- Sr4FeIrO8 (space group Cmmm, no. 65): r²SCAN+U energy above hull 0.0 meV/atom, states at Fermi level 0.39 per eV per atom, unenhanced Sommerfeld coefficient 12.9 mJ/(mol K²), density 6.23 g/cm³
- YbS2Cl2 (space group P-1, no. 2): r²SCAN+rVV10 energy above hull 90 meV/atom, cohesive energy 3.80 eV/atom, states at Fermi level 0.99 per eV per atom, unenhanced Sommerfeld coefficient 11.65 mJ/(mol K²), density 4.19 g/cm³, formation energy with spin-orbit coupling -1.595 eV/atom
- Cu3Ni2RhO6 (space group C2/m): r²SCAN+U energy above hull 49 meV/atom, states at Fermi level 0.40 per eV per atom, unenhanced Sommerfeld coefficient 11.4 mJ/(mol K²), density 6.33 g/cm³
- Mn3Rh3Se8 (space group R-3m): r2SCAN energy above hull 30 meV/atom, cohesive energy 3.97 eV/atom, states at Fermi level 0.22 per eV per atom, unenhanced Sommerfeld coefficient 7.4 mJ/(mol K²), density 6.23 g/cm³